Zn3Pt4Mn(001) slab (I4/mmm), terminated by half a layer of Zn, with 2 Pt beneath | r2SCAN | tensile surface stress τ averaged over in-plane directions 0.8 N/m
ScCa2F7 (P2_1/c) | r2SCAN shifted to the HSE06 gap | refractive index in the long-wavelength limit 1.52 | ε_inf 2.30 | n(589 nm) 1.52 | long-wavelength birefringence 0.006 | Δn at 589 nm 0.006 | Abbe's number 95
C9H8MnO6 (P2_1) | r2SCAN+rVV10 | elastic tensor component C11 44.5 GPa | elastic tensor component C12 11.9 GPa | elastic tensor component C13 16.0 GPa | elastic tensor component C22 30.1 GPa | elastic tensor component C23 17.0 GPa | elastic tensor component C33 28.7 GPa
WSe3 (Pm-3m), (001) biaxial strain, ε = +1.6% | vdW-DF-cx (remark: doubtful) | lowest Γ-point phonon frequency excluding acoustic modes (imaginary reported as negative) -80.65 cm^-1
USm2Sr3N6 (C2/m) | r2SCAN | CBM effective mass 2.20 m_0
La3CoWO6S3 (P63/m), N on O's site | r2SCAN with HSE06 band edges (remark: further charges may be stable) | no. of unpaired e⁻ (charge 0) 1 | no. of unpaired e⁻ (charge -1) 0.00
HfCu2Zn (P63/mmc) | r2SCAN | lightness (L*) 73 | a* value -3 | color parameter b* -3 | CIE 1976 a,b chroma 4
amorphous Si:H (51 at.% Si and 49 at.% H, density 1.760 g/cm³) | r2SCAN+rVV10 (remark: a learned potential made the glass) | average Z*(H) -0.51 e | average Z*(Si) 0.49 e
Sn3Np (Pm-3m) | PBEsol | lattice parameter a 4.566 Å | density 10.35 g/cm^3 | average nearest-neighbour interatomic distance 3.229 Å | minimum distance from Np to its nearest neighbors 3.229 Å | maximum first-shell bond length around neptunium 3.229 Å [expt.: a = 4.627 Å (AuCu3 type)]
InNbTeO5(TeO3) (Pca21) | r2SCAN | powder SHG coefficient 3.99 pm/V | d_max for E(2ω) ∥ E(ω) 5.07 pm/V | nonlinear optical Miller delta δM 0.070 pm/V
YS2H2I (P2_1/m) | HSE06 | theoretical 1L band gap 3.30 eV
ScHfNi2Ga4 (Amm2) | r2SCAN | unscreened plasma energy of the conduction electrons 3.59 eV | minimum unscreened ħω_p over polarizations 2.15 eV | energy of the lowest-lying plasmon 15.25 eV | absorptance averaged over the solar spectrum in the opaque limit 46 % | VLT (10 nm film) 24 % | width of the hyperbolic frequency range 0.00 eV
ScAsO4 (I4_1md) | r2SCAN | density 4.79 g/cm^3 | formation energy with respect to competing phases 182 meV per atom | cohesive energy 5.33 eV/atom
MoSr3O6(11-20) slab (R-3), terminated by O (out of SrO2), with 2 Sr beneath, from the bulk band edges | HSE06 | surface electron affinity 1.2 eV
AlIn2Mg (I-4m2) | r2SCAN | lightness (L*) 96 | a* value 0.00 | color parameter b* 0.00 | CIE 1976 a,b chroma 0.00
rhombohedral KHoS2 (10-14)/cubic SrTiO3 (110) stack | r2SCAN+rVV10 with HSE06 band edges (remark: 4f levels left out) | ΔEv (film relative to the substrate) 1.98 eV | ΔEc (film relative to the substrate) 1.82 eV